Simulation summary

| Formula | Symmetry | System | Functional | Remark | Result |
|---|---|---|---|---|---|
| Fe2In5Ti4 | P2/m | - | r2SCAN | - | first-neighbor distance r(Ti–Fe) 2.47 angstrom; first-neighbor distance r(Fe–In) 2.76 angstrom; first-neighbor distance r(In–In) 2.95 angstrom |
| Zr(10-11)/RbTbS2(10-14) interface | - | - | r2SCAN+rVV10 | - | shortest interatomic distance across the interface 2.59 angstrom; interface dipole 1.61 eV |
| Gd2RuPt | P4/mmm | - | r2SCAN | - | magnetic moment per atom 3.50 μB/atom |
| AlAs3Ga2In3Sb3 | P31m | - | r2SCANh | - | calculated energy gap 0.60 eV |
| GaO5SbSr | P-1 | no spin | r2SCAN | - | bulk modulus B0 103 GPa |
| P2ScSn | R-3m | - | r2SCAN | - | bulk modulus B0 86 GPa |
| CrSb2Se4 | C2/m | - | r2SCAN+rVV10 | - | net moment μ_net of the free-standing layer 4 μB per formula unit; vertical distance between the top and bottom atoms of a layer 4.83 angstrom; center-to-center distance between adjacent layers in the bulk 6.89 angstrom; shortest interatomic distance between layers 3.18 angstrom |
| Al6AsSb5 | P-62m | - | MACE-MPA-0 (machine-learned potential) | - | average volume per atom 22.7 Å^3/atom |
| Mn2Pd5Pt | Pbam | - | r2SCAN | - | worst-axis resistivity scaling figure of merit ρ0 × λ 9.40 ×10⁻¹⁶ Ω m²; current spin polarization 24 % |
| BaO3Sn2 | C2 | Sn_i^{×}, 36-atom cell | DD-r2SCANH+SOC | doubtful | calculated largest eigenvalue gap in the neighborhood of the Fermi level 1.300 eV |
| KErP2S7 | P21/c | - | r2SCAN | - | ν of the strongest IR band 469 1/cm; integrated intensity of the strongest infrared absorption band 442 km/mol; sum of IR intensities 3102 km/mol; maximum polar-mode LO frequency ωLO 641 1/cm |
| InSbO4 (indium antimonate) | P21/c | N_O, site 4e at 0.36 0.71 0.67 | r2SCAN with HSE06 band edges | further charges may be stable | (0/-) acceptor level above the valence band 2.31 eV; (0/-) acceptor level below the conduction band 0.42 eV |